DFT results

Fe2YB2 (I4/mmm, tetragonal) | r2SCAN (remark: the magnetic order is undecided) | magnetic moment: 2.95 μB/formula unit
Cd2SeCl2 (I-4m2, tetragonal) | r²SCAN+D4 | total spin moment: 0.00 μB/formula unit
Ca2BrCl3 (P21/m, monoclinic) | r²SCAN+rVV10 | magnetic moment per formula unit: 0.00 μB
NiSn2O5 (Cmcm) | r²SCAN+U+rVV10 | magnetic moment: 0.00 μB per formula unit
CrYTlCl6 (C2, monoclinic) | r²SCAN+U+rVV10 | magnetic moment: 4.00 μB per formula unit
Pd2CuV (I-4m2, tetragonal) | vdW-DF-cx (remark: another spin order may be lower) | net magnetic moment: 1.20 μB per formula unit
Fe9Y2Gd (R3m, rhombohedral) | PBE (remark: another spin order may be lower) | total magnetic moment: 24.21 μB per formula unit
BeCd2SiO4 (I-42m, tetragonal) | PBEsol | net moment per formula unit: 0.00 μB
BaBr2F (Cmce, orthorhombic) | r²SCAN+rVV10 | magnetic moment per formula unit: 0.00 μB
Ni2Co2Ir (P4/n, tetragonal) | PBEsol (remark: doubtful: two programs disagree under PBEsol; another spin order may be lower) | net moment per formula unit: 3.6 μB
brenkite (Ca2CO3F2) | r²SCAN+rVV10 | net moment per formula unit: 0.00 μB
Li2CdSiSe4 (Pmn21) | r2SCAN | total spin moment: 0.00 μB/formula unit
powellite (MoCaO4) | HSE06 | magnetic moment per formula unit: 0.00 μB
BaTe4O9 (C2/c, monoclinic) | r2SCAN | total magnetic moment: 0.00 μB per formula unit
kesterite ZnAg2SiSe4 | r2SCAN | magnetic moment: 0.00 μB per formula unit
Sn3Ag8 (C2/m, monoclinic) | r2SCAN | total spin moment: 0.00 μB/formula unit
La3CoGa10 (Immm) | PBEsol | total magnetic moment: 0.00 μB per formula unit
MnLi2F4 (Imma, orthorhombic) | r²SCAN+U | magnetic moment per formula unit: 0.00 μB
Co2Si (P-62m, hexagonal) | revTPSS | total magnetic moment: 1.83 μB/formula unit
Zr2IrAl3 (P63/mmc) | r2SCAN | total spin moment per formula unit: 1.42 μB
rock salt CdTe | r²SCAN+rVV10 | total spin moment per formula unit: 0.00 μB
VTl2CsO4 (P21/m, monoclinic) | r²SCAN+rVV10 | net magnetic moment: 0.00 μB per formula unit
SnPt3HfSc2Sb2 (Cmc21, orthorhombic) | r²SCAN+rVV10 | net moment per formula unit: 0.00 μB
BiTi3O6 (P-1) | r2SCAN | net moment per formula unit: 0.00 μB
CoCuAl2 (P4/mmm) | PBE | total magnetic moment per formula unit: 0.42 μB
Rb3NaTi2Cl9 (Cm) | r²SCAN+U+rVV10 | magnetic moment: 3.0 μB per formula unit
ZnAu2Cs (R-3m, rhombohedral) | r2SCAN | total moment μ_tot: 0.00 μB per formula unit
Ta2CaO6 (C2/m, monoclinic) | r2SCAN | total moment μ_tot: 0.00 μB per formula unit
C15 Mo2Hf | B3LYP | total magnetic moment per formula unit: 0.00 μB
SnCoRu2 (F-43m, cubic) | r2SCAN (remark: another spin order may be lower) | magnetic moment: 4.64 μB/formula unit
ScGeO (P4/nmm) | r²SCAN+rVV10 | magnetic moment: 0.00 μB per formula unit
GaCoRuTa (P-42m, tetragonal) | HSE03 (remark: another spin order may be lower) | net moment: 1.03 μB/formula unit